[DFT-r2SCAN] Sr-In-Ga compound SrIn6Ga2 [P4/mmm] (remark: metallic, and in good metals electrons carry most of the heat): bulk-to-shear modulus ratio = 5.90, longitudinal wave velocity = 2.81 km/s, transverse elastic wave velocity vt = 1.05 km/s, Debye sound velocity vD = 1.19 km/s, Debye temp. = 120 K, minimum lattice contribution to the thermal conductivity = 0.31 W m-1 K-1
[DFT-r2SCAN] CoInSn [Fddd] (remark: metallic, and in good metals electrons carry most of the heat): bulk-to-shear modulus ratio = 1.44, longitudinal wave velocity = 3.97 km/s, transverse elastic wave velocity vt = 2.38 km/s, Debye sound velocity vD = 2.64 km/s, Debye temp. = 298 K, minimum lattice contribution to the thermal conductivity = 0.70 W m-1 K-1
[r²SCAN+rVV10] La8GeSe4S3 [R-3m] (remark: metallic, and in good metals electrons carry most of the heat): bulk-to-shear modulus ratio = 1.86, longitudinal wave velocity = 4.65 km/s, transverse elastic wave velocity vt = 2.61 km/s, Debye sound velocity vD = 2.90 km/s, Debye temp. = 286 K, minimum lattice contribution to the thermal conductivity = 0.60 W m-1 K-1
[DFT-r2SCAN] lutetium osmium boride (LuOsB4) [Pbam] (remark: metallic, and in good metals electrons carry most of the heat): bulk-to-shear modulus ratio = 1.32, longitudinal wave velocity = 6.65 km/s, transverse elastic wave velocity vt = 4.08 km/s, Debye sound velocity vD = 4.51 km/s, Debye temp. = 625 K, minimum lattice contribution to the thermal conductivity = 1.8 W m-1 K-1